Calculated properties

According to PET-OMat, quasi-harmonic to first order, at constant pressure (on a structure that the potential relaxed and DFT didn't), NdOsRhB₂ [Fdd2] has a heat capacity at constant pressure at 300 K by a learned potential of 103.5 J/(mol K).